Task: estimate the r2SCAN meta-GGA result for Li3Er2BiS6 (space group C2/m) (remark: 4f levels left out).
Answer: E_hull 3 meV/atom, mass density 5.11 g/cc and ΔE_f with SOC -1.674 eV/atom

Q: What does r2SCAN meta-GGA give for Pd2GaAl4 (space group R-3m)?
A: The density of states at the Fermi energy is 0.34 per eV per atom.

Task: estimate the r2SCAN meta-GGA result for CaNi2Zn9 (space group P6/mmm).
Answer: abs(C_Q) for Ni 10.8 MHz and highest NQR transition frequency for Ni 5.42 MHz

Q: What does r2SCAN meta-GGA give for TiNi8Zn3 (space group Pmma)?
A: The mass density is 8.68 g/cc, the crystal binding energy relative to isolated atoms is 4.09 eV/atom and the density of states at the Fermi level is 0.556 per eV per atom.

Q: What does r2SCAN meta-GGA give for L12 TiIr3 (space group Pm-3m) (pressure: 10 GPa)?
A: The lowest zone-centre optic mode frequency (negative when imaginary) is 139.4 cm^-1.

Task: estimate the r2SCAN+rVV10 result for Rb2AcUSe4 (space group P2/m).
Answer: crystal binding energy relative to isolated atoms 4.63 eV/atom and mass density 5.79 g/cc

As measured, V2AlC (P63/mmc) has a density of 4.82 g/cm³ (211 MAX phase, theoretical density from lattice parameters).
Task: estimate the r2SCAN+rVV10 result for 211 MAX phase vanadium aluminum carbide.
Answer: mass density 4.98 g/cc, E_compound − E_competing phases -41 meV/atom, crystal binding energy relative to isolated atoms 5.92 eV/atom and density of states at the Fermi level 0.58 per eV per atom

Q: What does HSE06 hybrid DFT give for InAl5As4P2 (space group P3m1) (at 6 GPa)?
A: The calculated direct band gap is 2.685 eV and the median energy of optical excitations is 5.664 eV.